{"compound": "rhombohedral titanium trifluoride", "method": "r²SCAN", "spin moment of Ti [μB]": 0.71}